First-principles data

ordered Zn0.5Hg0.5S0.5Se0.5 (R3m), +1% biaxial strain in the (0001) plane / DFT (PBEsol) / energy relative to the unstrained cell 1.298 meV/atom / mean in-plane stress, positive in tension 1.043 GPa
LaGeAsO6 (P312) / r2SCAN meta-GGA / net magnetic moment 0.0 μB per atom
CuMnLi3As2 (Pnma) / r2SCAN meta-GGA / theoretical band gap 0.4 eV
rocksalt barium monotelluride, -2% biaxial strain in the (001) plane / DFT (PBEsol) (remark: doubtful) / mean electron effective mass 0.32 electron masses
Au2MgO6 (P-31m) / r2SCAN+rVV10 / bulk modulus 65 GPa
CdCa2As2 (Cmc21), neutral missing Cd atom (V_Cd), Cd-rich / r2SCAN meta-GGA / formation energy 2.2 eV
copper germanium telluride (Cu2GeTe3) (Imm2) / r2SCAN+rVV10 / density 6.11 g/cm³ / energy above competing phases 15 meV/atom / cohesive energy 3.40 eV/atom / states at Fermi level 0.15 per eV per atom [observed: Cu2GeTe3 (phase not stated): density = 5.92 g/cm³]
mercuric fluorosilicate (HgSiF6) (R-3m) / r2SCAN meta-GGA / density 6.49 g/cm³ / energy above competing phases 53 meV/atom / cohesive energy 3.99 eV/atom
sodium-doped SnSe with a dopant concentration of 10^19.6 cm⁻³, grown at 495 °C and anion share 0.5 / VASP (PBEsol with hybrid band edges) / log10 of the holes per cm³ 19.60 / log10 of the compensating charge per cm³ 17.06 / supersaturation -0.0674 eV
AlNaSiO4 (P21) / r2SCAN+rVV10 / density 2.47 g/cm³ / cohesive energy 5.98 eV/atom [observed: AlNaSiO4 (nepheline, hexagonal, P63): density = 2.619 g/cm³]
RePSe (P21/c) / r2SCAN meta-GGA / density 9.83 g/cm³ / energy above competing phases 129 meV/atom / cohesive energy 4.81 eV/atom / states at Fermi level 0.04 per eV per atom
ordered inverse spinel dimagnesium titanate, -3% biaxial strain in the (001) plane / DFT-LDA / theoretical band gap 3.5 eV
ordered Rb0.5Li0.5Cl (Cmcm) / r2SCAN+rVV10 / volume 26 Å³ per atom
AlRu2Nb (P4/mmm) / SevenNet-0 (machine-learned potential) / lowest optical phonon at the zone centre (negative if imaginary) 90.62 cm⁻¹
magnesium tetraboride (MgB4) (Pnma) / r2SCAN meta-GGA / density 2.52 g/cm³ / energy above competing phases -7 meV/atom / cohesive energy 5.47 eV/atom [observed: density = 2.495 g/cm³ (pycnometry)]
BiSbSe2Br2 (P3m1) / r2SCAN+rVV10 / volume 31 Å³ per atom
strontium indium oxide (SrIn2O4) (Fd-3m) / HSE06 hybrid DFT / formation energy -2.0 eV per atom
Hf2N2Po (P-3m1) / r2SCAN+rVV10 / theoretical band gap 0.0 eV
KTlF2 (Fm-3m) / r2SCAN meta-GGA / net magnetic moment 0.0 μB per atom
Si2Ge (P63/mmc) / DFT (PBE) / theoretical band gap 0.0 eV
InPd2Au (P3m1) / DFT (PBEsol) / lowest optical phonon at the zone centre (negative if imaginary) 49.41 cm⁻¹ / resistivity from phonons at 300 K (in the basal plane) 10.74 μΩ cm / resistivity from phonons at 300 K (along c) 13.47 μΩ cm / electron-phonon coupling constant λ 0.321 / electrons' mean free path at 300 K 10.47 nm
ReRuCl6 (R3) / r2SCAN+rVV10 / density 4.72 g/cm³ / energy above competing phases 32 meV/atom / cohesive energy 3.66 eV/atom
ordered AuBr0.5Cl0.5 (I41md), temperature: 300, doping: 19 / scattering in proportion to the density of states in r2SCAN / Seebeck coefficient with 10¹⁹ electrons per cm³ at 300 K, with scattering in proportion to the density of states -78 μV/K / Seebeck coefficient with 10¹⁹ holes per cm³ at 300 K, with scattering in proportion to the density of states 231 μV/K
SbAsO4 (P21/m) / DFT (PBEsol) / formation energy -1.3 eV per atom